Task: estimate the r2SCANh result for As2CdTe5Tl2 [P3m1].
Answer: unit cell volume (Z = 1) 317.9 Å³

Q: What does DFT-PBEsol give for Co2NiPt3 [P-3m1]?
A: The cell volume (12 atoms) is 156.3 Å³.

Task: estimate the DFT-r2SCAN result for Ge2SeS3 [C2].
Answer: unit cell volume 303.2 Å³ and number of atoms in the cell 12

Task: estimate the DFT (LDA) result for GePdRhZn [P4mm].
Answer: unit-cell volume (4 atoms) 54.32 Å³

Q: What does DFT-HSE06 give for KLaSSe [R3m]?
A: The unit cell volume (hexagonal axes, Z = 3) is 369.5 Å³.

Q: What does DFT-r2SCAN give for Fe3Ga2Ge3 [P-4n2]?
A: The cell volume V is 443.8 Å³ and the number of atoms in the cell is 32.

Q: What does r2SCAN+rVV10 give for Cl4Te [C2/c]?
A: The conventional cell volume (80 atoms) is 2333 Å³ and the volume per atom is 29.16 Å³.

Q: What does MEAM (force field) give for CoFe2Ni [Imm2]?
A: The conventional cell volume is 91.47 Å³ and the number of atoms in the cell is 8.

Task: estimate the DFT-HSE06 result for Cs24Cr7WO28 [P1].
Answer: volume of the unit cell 1438 Å³ and number of formula units Z 1

Task: estimate the SevenNet-0 (machine-learned potential) result for Ag2ZnI4 [I-4].
Answer: cell volume V 525.5 Å³, number of formula units Z 2 and volume per atom 37.53 Å³

Q: What does PET-OMat-S (machine-learned potential) give for Cd3S2SeSnTe [Pmm2]?
A: The unit cell volume (Z = 1) is 195.9 Å³ and the volume per atom is 24.49 Å³.

Q: What does DFT-r2SCAN give for N2OTi2 [C2/c]?
A: The volume of the conventional unit cell is 207.2 Å³ and the number of formula units Z is 4.

Q: What does DFT-HSE06 give for SrCuGe3 [I4mm]?
A: The cell volume (Z = 2) is 201.7 Å³.

Q: What does DFT-PBEsol give for Rb2NaZnF6 [Fm-3m]?
A: The cell volume V is 599.7 Å³, the number of formula units Z is 4 and the volume per atom is 14.99 Å³.

Q: What does DFT-PBE give for O2RuS2Sr2 [Imm2]?
A: The volume of the unit cell is 259.6 Å³ and the number of formula units Z is 2.

Q: What does r2SCAN+rVV10 give for C13H16Cl2N4O4S [P-1]?
A: The unit cell volume is 803.2 Å³ and the number of formula units Z is 2.